Simulation summary

Compound  Space group  System  Method  Remark  Net moment [μB/atom]
Hf2LuCo9  R-3m, No. 166  -  GGA-PBEsol  -  0.8
ScNiAs  Pnma  -  r2SCAN+rVV10  -  0.0
Ce2NiIr  P2_1/m, No. 11  -  r²SCAN  -  0.2
Ti12NiAl3  P4/mmm, No. 123  -  r²SCAN  -  0.0
MnFe3Al4  P4/mmm  -  r²SCAN  -  0.1
Ac2CdZn  Fm-3m, No. 225  -  r²SCAN  -  0.0
CoNi5  P4/mmm  +0.8% uniaxial strain along [110]  r2SCAN+rVV10  -  0.9
MoFeCo3  P1  -  GGA-PBEsol  doubtful: it relaxed to a cell whose proportions differ from the given one's by over 8%  1.0
Bi2Fe2Al2O9  Pbam  -  r2SCAN+U  -  0.0
Zr5FePb3  P6_3/mcm, No. 193  -  r²SCAN  -  0.1
Rb3CuAu3  Cmcm, No. 63  -  r2SCAN+rVV10  -  0.0
KBa2NpS5  Immm, No. 71  -  r2SCAN+rVV10  -  0.0
Ti2MnGa  P4/mmm, No. 123  -  r²SCAN  -  0.4
chalcopyrite AgGaSe2  I-42d  -  HSEsol  -  0.0
GaNb3N6  P-3m1, No. 164  -  r²SCAN  -  0.0
Co3TeO8  P2/c  -  r2SCAN+U+rVV10  -  0.0